Calculated properties

At the PET-OMat-S (machine-learned potential) level, Cu5Pd (space group P4/mmm) shows a C44 of 91.32 GPa, a ν_VRH of 0.367, a longitudinal wave speed c_L in a polycrystal of 4.648 km s⁻¹, an aggregate shear-wave velocity V_S of 2.128 km s⁻¹ and an elastic Debye temperature θ_D of 308.1 K.

At the SG4 level, ZrRuIrAl (110) (space group F-43m) (6.6 Å film) shows an electron work function of 4.30 eV.

At the DFT (r2SCAN) level, Ca2RhTaO6 (space group P21/c) shows a Ta–O nearest-neighbor distance of 1.98 angstrom, a Rh–O nearest-neighbor distance of 2.04 angstrom and a Ca–O nearest-neighbor distance of 2.32 angstrom.

According to DFT (r2SCAN), ordered Sr0.5Ca0.5Ge (010) (space group Pmc21) (CaGe-terminated, with SrGe beneath) has a surface relaxation Δz of the outer Ca atoms (relative to the slab center, outward positive) of 0.07 angstrom and a surface relaxation Δz of the outer Ge atoms (relative to the slab center, outward positive) of -0.12 angstrom.